First-principles data

1. Zr5CuSn3 (P63/mcm), (10-11) surface, ending in half a plane of Zr2Cu over Sn, Zr, ZrSn, Zr, Sn, Zr2Cu and Sn: r²SCAN tensile surface stress averaged over directions 3.0 N/m
2. tetragonal Al5Fe2V (I4/mmm): r²SCAN electrons per atom (filled shells, V 3d) 4.2, band centre from the Fermi level (filled shells, V 3d) -1.75 eV, electrons per atom (filled shells, Fe 3d) 6.9, band centre from the Fermi level (filled shells, Fe 3d) -2.77 eV, electrons per atom (filled shells, Al 3p) 2.3, band centre from the Fermi level (filled shells, Al 3p) -4.30 eV
3. tetragonal Au6CaGe2 (P4/mmm): r²SCAN states at the Fermi level per eV per atom of its element (Ca 3d) 0.24, states at the Fermi level per eV per atom of its element (Au 5d) 0.093, states at the Fermi level per eV per atom of its element (Ge 4s) 0.089, states at the Fermi level per eV per atom of its element (Ge 4p) 0.32
4. Rb6HgS4 (P63mc): r²SCAN+rVV10 mean electron mass 0.38 electron masses
5. triclinic V2MgO2F6 (P1): r²SCAN+U mean phonon frequency (Mg) 335 cm-1, mean phonon frequency (V) 354 cm-1, mean phonon frequency (O) 445 cm-1, mean phonon frequency (F) 309 cm-1
6. monoclinic CoFeP2 (P2_1/m): r²SCAN interband ε2 (3 eV) 11, interband ε2 (5 eV) 14
7. trigonal SnU2Ba3S9 (P-3m1): r²SCAN+rVV10 distance to the next valence band of its spin 0.63 eV
8. monoclinic Ir2Rh6Cr (C2/m): r²SCAN plasma frequency 4.12 eV, rms Fermi velocity 2.87 ×10⁵ m/s, resistivity times mean free path 9.12 ×10⁻¹⁶ Ω m², lowest plasma frequency 3.85 eV, highest plasma frequency 4.38 eV, resistivity times mean free path along best axis 8.19 ×10⁻¹⁶ Ω m²
9. monoclinic calcium pyrovanadate (Ca2V2O7) (C2/m): HSE06+BSE binding energy of the lowest direct exciton 2.260 eV, energy of the lowest bright exciton 3.116 eV, refractive index at 589 nm with excitons 1.985
10. PuB2C (R-3m): r²SCAN bulk modulus 160 GPa
11. monoclinic VNbO5 (P2_1/m): PBEsol+U mean electron mass 1.82 electron masses
12. monoclinic RhRb4O4 (C2/m): r²SCAN+rVV10 volume 20 Å³ per atom